First-principles data

With PBE, we obtain for Pb2Sn3C5 (space group C2) a cell volume (Z = 2) of 349.0 Å³ and a volume per atom of 17.45 Å³.

Calculations on Na2MnIn2O6 (space group C2/m) with r2SCAN+U yield a unit cell volume (22 atoms) of 279.0 Å³.

Calculations on wolframite nickel(II) tungstate with PBEsol yield a cell volume (12 atoms) of 125.1 Å³ and a volume per atom of 10.43 Å³.

With r²SCAN, we obtain for AcAl2Sn2 (space group I4/mmm) a volume of the unit cell of 267.0 Å³ and a number of atoms in the cell of 10.

With r2SCAN+U, we obtain for NiTcO3 (space group P-31c) a volume of the unit cell (20 atoms) of 206.4 Å³ and a volume per atom of 10.32 Å³.

With r²SCAN, we obtain for Sc2TiGe (space group Cmcm) a unit cell volume (16 atoms) of 310.4 Å³.

With r2SCAN+rVV10, we obtain for HfTiMnNiSi2 (space group P31m) a volume of the conventional unit cell (Z = 3) of 253.8 Å³ and a volume per atom of 14.10 Å³.

With r²SCAN, we obtain for BeZrF6 (space group Fm-3m) a volume of the conventional unit cell of 423.4 Å³, a number of atoms in the cell of 32 and a volume per atom of 13.23 Å³.

Calculations on Rb2TlSbCl6 (space group Fm-3m) with PBEsol yield a cell volume (Z = 4) of 1380 Å³.

Calculations on Ca2SbBr (space group R-3m) with mBEEF yield a unit cell volume (hexagonal axes, Z = 3) of 398.1 Å³ and a volume per atom of 33.18 Å³.

With SevenNet-0 (machine-learned potential), we obtain for Pt4Ni5 (space group I4/mmm) a volume of the unit cell (Z = 2) of 234.6 Å³.

With r²SCAN, we obtain for UIn5 (space group Cmmm) a unit cell volume (Z = 2) of 305.3 Å³.